## ZnMg₂S₃ (Cmc2₁)
HSE06 results
computed band gap: 4.23 eV

## CHF₂KO₄S₂ (P2₁/c)
r2SCAN+rVV10 results
modulus of rigidity: 10.9 GPa
E-modulus: 28.1 GPa
transverse contraction ratio: 0.29
calculated density: 2.44 g/cm3
bulk modulus B: 21.6 GPa
universal anisotropy index A^U: 0.61

## Sn₄Cu₄Ca₃ (Immm)
r2SCAN results
plasma energy ħω_p: 3.80 eV
rms band velocity at the Fermi level: 5.00 ×10⁵ m/s
bulk resistivity × electron mean free path: 18.4 ×10⁻¹⁶ Ω m²
ħω_p,min: 3.49 eV
maximum plasma frequency: 4.17 eV
resistivity scaling figure of merit ρλ for the best axis: 15.4 ×10⁻¹⁶ Ω m²

## lithium indium ditelluride (LiInTe₂) (P-3m1)
HSE06 results
minimum optical phonon frequency ω_min at the Γ point (imaginary modes negative): 82.60 cm-1